Calculated properties

Al$_6$CuAg in P4/mmm | DFT-LDA | cell volume V 121.9 Å³ | number of atoms in the cell 8
Rb3K3TeS2Se3 in R3 | PET-MAD-S 1.6 (machine-learned potential) | cell volume V (hexagonal axes, Z = 3) 1329 Å³
Al$_2$CuNi in Fm$\bar{3}$m | GGA-PBEsol | cell volume V (Z = 4) 195.6 Å³ | volume per atom 12.23 Å³
Zr$_3$Ag in I4/mmm | HSE06 hybrid DFT | cell volume V 171.1 Å³ | number of formula units Z 2
VNb$_8$ in I4/mmm | HSE06 hybrid DFT | cell volume V (18 atoms) 311.9 Å³
La4O in Pm-3m | BEEF-vdW | cell volume V (Z = 1) 143.7 Å³
ZrHfGe$_2$O$_8$ in P2 | GGA-PBE | cell volume V 151.3 Å³ | number of atoms in the cell 12
CaInGa in Pnma | r2SCAN meta-GGA | cell volume V 289.3 Å³ | number of formula units Z 4
HfNiF$_7$ in P2/c | r²SCAN+rVV10 | cell volume V 206.8 Å³ | number of atoms in the cell 18 | volume per atom 11.49 Å³
Cs2AuInBr6 in Fm-3m | DFT-LDA | cell volume V (Z = 4) 1238 Å³
Ga$_2$CuAuSe$_4$ in I$\bar{4}$ | CAM-B3LYP | cell volume V 378.2 Å³ | number of atoms in the cell 16 | volume per atom 23.64 Å³
YScGa4N6 in Cm | PET-OMAD-S (machine-learned potential) | cell volume V (Z = 2) 304.3 Å³
calcium zinc oxysulfide (CaZnOS) in P6$_3$mc | rev-vdW-DF2 | cell volume V (Z = 2) 138.2 Å³
Heusler GaCo$_2$Nb | WC | cell volume V 205.6 Å³ | number of formula units Z 4
Al$_3$Mo in Immm | r2SCAN meta-GGA | cell volume V 119.8 Å³ | number of atoms in the cell 8
cubic cesium cadmium chloride in Pm$\bar{3}$m | r²SCAN+rVV10 | cell volume V (5 atoms) 142.1 Å³
Y$_2$SiP in Cmcm | r2SCAN meta-GGA | cell volume V 360.3 Å³ | number of atoms in the cell 16
TiGeSi$_2$O$_8$ in P3m1 | GGA-PBEsol | cell volume V (12 atoms) 235.6 Å³
Sc2Te3 in Fddd | r2SCAN meta-GGA | cell volume V (Z = 16) 2435 Å³
Bi$_2$Te in P$\bar{3}$m1 | PBE+D3 | cell volume V (Z = 4) 411.5 Å³
magnesium sulfide (MgS) in P6$_3$mc | SevenNet-l3i5 (machine-learned potential) | cell volume V (8 atoms) 185.1 Å³
Co$_2$MoTa in Cmmm | vdW-DF2 | cell volume V (8 atoms) 115.3 Å³
HgPbAg$_2$Se$_2$S$_2$ in C2 | r²SCAN+rVV10 | cell volume V 424.5 Å³ | number of formula units Z 2 | volume per atom 26.53 Å³
MgYCsSe$_3$ in Cmcm | GGA-PBEsol | cell volume V 732.4 Å³ | number of formula units Z 4